First-principles data

- PtRhSc2 (space group P4/mmm): r2SCAN meta-GGA E above hull 15 meV atom⁻¹, cohesive energy Ec 5.98 eV/atom, N(EF) 0.48 per eV per atom, Sommerfeld constant without mass enhancement 4.56 mJ/(mol K²), mass density 9.40 g/cc, formation energy per atom including spin-orbit coupling -1.167 eV/atom